DFT results

* L12 ZrAl₃: vdW-DF-cx unit-cell volume (4 atoms) 68.13 Å³, volume per atom 17.03 Å³
* CdSiN₂ in #160: MACE-MPA-0 (machine-learned potential) cell volume V (hexagonal axes, Z = 3) 150.9 Å³, volume per atom 12.57 Å³
* IrIn4 in Im-3m: MS-B86bl unit cell volume (Z = 2) 243.0 Å³
* GdPtSi in #109: r2SCAN unit cell volume (12 atoms) 244.8 Å³, volume per atom 20.40 Å³
* Pb₂AlSbO₆ in #160: HSE06 volume of the unit cell (hexagonal axes) 359.4 Å³, number of atoms in the cell 30, volume per atom 11.98 Å³
* CoAl₂F₉ in #164: r²SCAN+U unit cell volume (12 atoms) 148.1 Å³, volume per atom 12.34 Å³
* Ag2CuAl in P2/m: r2SCAN unit-cell volume (Z = 2) 121.5 Å³
* Pt₄GeSi in #187: MACE-MPA-0 (machine-learned potential) unit cell volume 91.78 Å³, number of formula units Z 1
* CsCl-type PdLi in #221: r²SCAN+rVV10 unit-cell volume 25.51 Å³, number of atoms in the cell 2
* Ge₂ZrNbO₆ in #25: PBEsol unit cell volume (Z = 1) 134.2 Å³, volume per atom 13.42 Å³
* Tl₂ZnSiTe₄ in #121: PBEsol volume of the conventional unit cell (Z = 2) 465.4 Å³, volume per atom 29.09 Å³
* Zr₂NiGe in #11: r²SCAN+rVV10 volume of the conventional unit cell 142.1 Å³, number of formula units Z 2
* CaZnSe2 in R-3m: HSE06 conventional cell volume (hexagonal axes) 269.0 Å³, number of formula units Z 3
* LaNi₄Cu in #187: r2SCAN cell volume 85.26 Å³, number of atoms in the cell 6, volume per atom 14.21 Å³
* Hf2Zr2SeS4Te3 in Pm: HSE06+D3(BJ) unit cell volume 293.2 Å³, number of atoms in the cell 12
* Pu₂O₂Te in #164: PBEsol unit cell volume 95.08 Å³, number of formula units Z 1